Computed values

1. Rb4BaCaH8 in Pmna: r²SCAN net magnetization 0.0 Bohr magnetons per atom
2. Mg7Rh3 in C2/m: r²SCAN elastic shear modulus 32.2 GPa, Young's modulus E 84.4 GPa, Poisson's ratio ν 0.31, ρ 4.66 g/cm³, bulk modulus 74.0 GPa, universal anisotropy 1.7
3. Mg2HfO4 in C2/m, Nb on Hf's site: HSE (0/1+) charge transition level above the VBM 3.39 eV, (0/1+) charge transition level below the CBM 2.10 eV, (1-/0) charge transition level above the VBM 4.86 eV, (1-/0) charge transition level below the CBM 0.63 eV
4. cesium nickel fluoride (CsNiF3) in R3m, Ni-site Co (site 1 of 2), site fraction 1/6: DD-r2SCANH calculated largest E_g near the Fermi energy 7.825 eV, calculated HOMO-LUMO gap 7.825 eV, total magnetic moment per cell 5 μ_B, largest local spin magnetic moment μ_spin 2.757 μ_B